compound, space group, case, functional, remark, result
Rb₂Hg₂SnTe₄, No. 12, "Li replacing Hg, under the most favorable growth conditions for the defect", r2SCAN+rVV10 with HSE06 band edges, further charges may be stable, "defect formation energy ΔH_D,q (q = -1, E_F = E_V) 0.29 eV"
SnGeTe2, R3m, "Sn vacancy, in the growth that favours it most", r2SCAN+rVV10 with HSE06 band edges, "Its formation energy is below zero at every Fermi level, so either the crystal takes up this defect in bulk, or a competing phase that would limit it isn't listed", "defect formation energy ΔH_D,q (q = 0, E_F = E_V) -0.27 eV; defect formation energy ΔH_D,q (q = -1, E_F = E_V) -0.26 eV; defect formation energy ΔH_D,q (q = -2, E_F = E_V) -0.23 eV"
Cu₂CdSiSe₃S, No. 8, "N replacing S, under the most favorable growth conditions for the defect", r2SCAN with HSE06 band edges, -, "defect formation energy ΔH_D,q (q = 0, E_F = E_V) 3.33 eV; defect formation energy ΔH_D,q (q = -1, E_F = E_V) 3.42 eV"
In2Se3, Imm2, "F on Se's site, site 2a at 0 0 0.28, in the growth that favours it most", r2SCAN+rVV10 with HSE06 band edges, -, "defect formation energy ΔH_D,q (q = +1, E_F = E_V) 0.10 eV; defect formation energy ΔH_D,q (q = -1, E_F = E_V) 2.28 eV"
Sr₂ZrO₄, No. 55, "F replacing O, 4g site at (0.21, 0.05, 0), under growth conditions most favorable to the defect", r2SCAN with HSE06 band edges, further charges may be stable, "defect formation energy ΔH_D,q (q = +1, E_F = E_V) -3.69 eV; defect formation energy ΔH_D,q (q = 0, E_F = E_V) 0.84 eV; defect formation energy ΔH_D,q (q = -1, E_F = E_V) 5.99 eV"
pseudobrookite-type MgTi₂O₅, -, "interstitial Mg, under the most favorable growth conditions for the defect", r2SCAN with HSE06 band edges, further charges may be stable, "defect formation energy ΔH_D,q (q = +2, E_F = E_V) -6.17 eV; defect formation energy ΔH_D,q (q = +1, E_F = E_V) -2.18 eV"
lisiguangite (BiCuPtS₃), -, "Cu monovacancy, under the most favorable growth conditions for the defect", r2SCAN with HSE06 band edges, -, "defect formation energy ΔH_D,q (q = 0, E_F = E_V) 1.12 eV; defect formation energy ΔH_D,q (q = -1, E_F = E_V) 1.13 eV"
tetragonal double perovskite Ba₂YTaO₆, -, "Tm replacing Y, under the most favorable growth conditions for the defect", r2SCAN with HSE06 band edges, further charges may be stable, "defect formation energy ΔH_D,q (q = 0, E_F = E_V) 0.10 eV"
B-Ta₂O₅, -, "Pt replacing Ta, under the most favorable growth conditions for the defect", r2SCAN with HSE06 band edges, -, "defect formation energy ΔH_D,q (q = 0, E_F = E_V) 2.29 eV; defect formation energy ΔH_D,q (q = -1, E_F = E_V) 3.83 eV; defect formation energy ΔH_D,q (q = -2, E_F = E_V) 7.53 eV; defect formation energy ΔH_D,q (q = -3, E_F = E_V) 11.51 eV"
Ag₂TeS₃, No. 9, "P replacing S, 4a site at x = 0.28, y = 0.13, z = 0.64, growth conditions giving the lowest defect formation energy", r2SCAN with HSE06 band edges, -, "defect formation energy ΔH_D,q (q = +2, E_F = E_V) 1.68 eV; defect formation energy ΔH_D,q (q = +1, E_F = E_V) 1.96 eV; defect formation energy ΔH_D,q (q = 0, E_F = E_V) 2.85 eV; defect formation energy ΔH_D,q (q = -1, E_F = E_V) 3.52 eV"
tetragonal Sr₂MgWO₆, -, "Al replacing Mg, under the most favorable growth conditions for the defect", r2SCAN with HSE06 band edges, further charges may be stable, "defect formation energy ΔH_D,q (q = +1, E_F = E_V) -3.51 eV; defect formation energy ΔH_D,q (q = 0, E_F = E_V) 0.33 eV"
Hg₂GeSiAs₄, No. 82, "interstitial H atom, under the most favorable growth conditions for the defect", r2SCAN+rVV10 with HSE06 band edges, -, "defect formation energy ΔH_D,q (q = +1, E_F = E_V) 1.04 eV; defect formation energy ΔH_D,q (q = 0, E_F = E_V) 1.13 eV"